Computed values

* Mg<sub>4</sub>Pd<sub>15</sub>Cu in P4/mmm: DFT-r2SCAN interband imaginary permittivity ε″ at 0.5 eV 78, interband imaginary permittivity ε″ at 0.75 eV 52, interband imaginary permittivity ε″ at 1 eV 28, interband imaginary permittivity ε″ at 1.25 eV 22, interband imaginary permittivity ε″ at 1.5 eV 19, interband imaginary permittivity ε″ at 2 eV 16